DFT results

GFN1-xTB (tight binding) run on 3R-NbSe2 finished: unit cell volume (hexagonal axes, Z = 3) = 158.5 Å³
HSE06 run on Cu5Zn4In (P4/mmm) finished: cell volume V (10 atoms) = 138.1 Å³
r²SCAN run on L12 ZrPt3 finished: volume of the conventional unit cell (Z = 1) = 65.06 Å³, volume per atom = 16.27 Å³
r²SCAN+rVV10 run on PdCo3GeSi3 (R3) finished: cell volume V (hexagonal axes) = 279.8 Å³, number of formula units Z = 3, volume per atom = 11.66 Å³
r²SCAN run on MgCo2AsP (Cm) finished: conventional cell volume = 413.8 Å³, number of atoms in the cell = 30
PBEsol run on Zr6CuSn (Pm-3) finished: volume of the unit cell = 163.7 Å³, number of formula units Z = 1, volume per atom = 20.46 Å³
HSE06 run on K3VO4 (Imm2) finished: cell volume (Z = 2) = 319.1 Å³
r²SCAN run on Ca3Ga2 (Immm) finished: unit-cell volume = 271.0 Å³, number of atoms in the cell = 10
SevenNet-l3i5 (machine-learned potential) run on Cd2PCl (R3m) finished: unit-cell volume (hexagonal axes) = 355.8 Å³, number of formula units Z = 3
r²SCAN run on cubic Pb2ScTaO6 (Fm-3m) finished: unit-cell volume (40 atoms) = 536.4 Å³
HSE06 run on Sr2LaTaO6 (C2/m) finished: conventional cell volume (Z = 2) = 302.9 Å³
HSE06 run on 3R-AgInO2 finished: conventional cell volume (hexagonal axes) = 177.7 Å³, number of formula units Z = 3
PET-OMAD-S (machine-learned potential) run on Au3CuSn4 (C2/m) finished: conventional cell volume = 342.9 Å³, number of formula units Z = 2
r²SCAN+SOC run on rock-salt CdSe finished: unit cell volume = 183.7 Å³, number of formula units Z = 4
r²SCAN+D4 run on Al5SbSi2Te4 (C2/m) finished: cell volume = 1404 Å³, number of atoms in the cell = 48
PBEsol run on V4Al3 (I4/mmm) finished: volume of the unit cell (Z = 2) = 196.3 Å³